Computed values

| Compound | Space group | System | Method | Remark | Result | expt. |
|---|---|---|---|---|---|---|
| CaAu6Ga2 | P-31m | - | mTASK | - | density of states within about 0.4 eV of the Fermi energy 0.290 states/eV per atom | - |
| GeAsSe | Pnna | under biaxial strain of +3% in the (001) plane | PET-MAD-S 1.6+D3(BJ) (machine-learned potential) | - | strain energy per atom 11.97 meV per atom; average in-plane normal stress (+ tensile, − compressive) 2.412 GPa | - |
| C6H5FeO5S | C2/c | - | r2SCAN+rVV10 | - | energy above the convex hull 260 meV per atom; crystal binding energy relative to isolated atoms 5.01 eV per atom; theoretical density 1.92 g/cm3 | - |
| GePb2Si2C4Sn | P1 | - | r2SCAN | without LO-TO splitting | highest Γ-point phonon frequency 733 cm⁻¹ | - |
| AlZr4Se8 | F-43m | - | r2SCAN | - | EFG tensor eigenvalue Vzz for Al 0.00 ×10²¹ V/m²; EFG tensor eigenvalue Vzz for Zr 0.19 ×10²¹ V/m²; (Vxx − Vyy)/Vzz at the Zr site 0.00; absolute value of the nuclear quadrupole coupling constant of zirconium 0.819 MHz; highest nuclear quadrupole resonance frequency of zirconium 0.246 MHz | - |
| SrSbO2F | P2_1/m | - | r2SCAN | - | elastic stiffness constant C11 44.5 GPa; elastic stiffness constant C12 28.2 GPa; elastic stiffness constant C13 20.9 GPa; elastic stiffness constant C22 120 GPa; elastic stiffness constant C23 28.9 GPa; elastic stiffness constant C33 67.7 GPa | - |
| C6H10O6 | C2 | at 6 GPa | ωB97X | - | computed direct gap Eg,dir 11.30 eV | - |
| RbTl2I3 | I4/mmm | - | r2SCAN+rVV10 shifted to the HSE06 gap | - | direct absorption edge (α = 1 μm⁻¹) 3.17 eV; computed onset energy in excess of the band gap Eg 0.03 eV; direct absorption edge (α = 10 μm⁻¹) 3.85 eV; α at 589 nm (direct transitions only) 0.00 per μm; ideal PCE at 0.5 μm absorber thickness (direct transitions only) 2.8 % | - |
| Ba3Cu2Ga3 | C2/m | - | r2SCAN | metallic, and in good metals electrons carry most of the heat | Pugh's ductility index (B/G) 2.03; longitudinal elastic wave velocity (vl) 3.15 km/s; transverse wave speed cT 1.72 km/s; vm 1.92 km/s; θD 187 K; κ_min 0.39 W/mK | - |
| GeGa2O4 | Ama2 | under biaxial strain of -2% in the (010) plane | HSE06 | - | computed band-gap energy 4.69 eV | - |
| K3SrF7 | Cm | - | r2SCAN shifted to the HSE06 gap | - | computed onset energy in excess of the band gap Eg 0.17 eV; direct absorption edge (α = 10 μm⁻¹) 4.70 eV; α at 589 nm (direct transitions only) 0.00 per μm; ideal PCE at 0.5 μm absorber thickness (direct transitions only) 5.7 % | - |
| Zr22.2Nb6.8Ge1.6Te1.6O67.8 glass | - | - | r2SCAN+rVV10 | a learned potential made the glass | average BEC of Ge 3.90 e; average BEC of Nb 5.82 e; average BEC of O -2.52 e; average BEC of Te 4.52 e; average BEC of Zr 5.28 e | - |
| SmYO2Br2 | P4mm | - | r2SCAN+rVV10 | - | me* 0.67 m_0 | - |
| SmIO5 | C2/c | - | HSE06 | - | volume 14.2 Å³/atom | - |
| Ca3Ir4Ge4 | I-43m | - | r2SCAN | - | crystal elongation from the Wulff construction 1; flatness of the Wulff construction 1; fraction of the Wulff shape covered by the predominant {hkl} family 40 %; weighted surface energy γ̄ (Wulff shape) 1.34 J/m2; formation energy of a 5-nanometer particle -0.545 eV per atom; Wulff shape sphericity Ψ 0.98 | - |
| Cd3BeSeTe3 | P3m1 | - | r2SCAN0 | - | computed direct gap Eg,dir 2.365 eV | - |
| VO2(B) | C2/m | (010) surface, ending in VO2 over VO2 | r2SCAN | - | surface energy γ 0.83 J/m2 | - |
| Cu2HfSeS2 | C2/m | - | r2SCAN | - | energy above the convex hull 24 meV per atom; crystal binding energy relative to isolated atoms 4.72 eV per atom; theoretical density 6.40 g/cm3; formation energy with SOC -0.955 eV per atom | - |
| BaSrMgAsP | Cmc2_1 | - | r2SCAN+rVV10 | - | EFG tensor eigenvalue Vzz for As 8.93 ×10²¹ V/m²; (Vxx − Vyy)/Vzz at the As site 0.79; absolute value of the nuclear quadrupole coupling constant of arsenic 67.1 MHz; highest nuclear quadrupole resonance frequency of arsenic 36.9 MHz; EFG tensor eigenvalue Vzz for P -2.20 ×10²¹ V/m²; (Vxx − Vyy)/Vzz at the P site 0.56 | - |
| Ba4Tl3InAs4 | Cm | - | SOGGA | - | computed band-gap energy 0.76 eV | - |
| K2HfF6 | Fm-3m | - | r2SCAN shifted to the HSE06 gap | - | direct absorption edge (α = 10 μm⁻¹) 9.97 eV; α at 589 nm (direct transitions only) 0.00 per μm; ideal PCE at 0.5 μm absorber thickness (direct transitions only) 0.0 % | - |
| YPaSe4 | C2/m | temp. 300 K | r2SCAN+rVV10 | - | lattice contribution to the thermal conductivity parallel to a 3.4 W/mK; lattice thermal conductivity along the b axis 9.6 W/mK; κL,c 8.2 W/mK | - |
| Li2UBr6 | C2/m | - | HSE06 | - | largest unsigned sphere-projected magnetic moment among uranium sites 1.93 μ_B | - |
| SrWO4 | P2/c | +3% uniaxial strain along [001] | HSE06+BSE | - | binding energy of the first direct exciton 1.339 eV; photon energy of the first optically allowed exciton resonance 3.675 eV; refractive index at 589 nm including excitonic effects 2.087 | unstrained SrWO4 (scheelite, I41/a): refractive index 1.8678 (single crystal, at 808 nm, along c, minimum deviation prism) |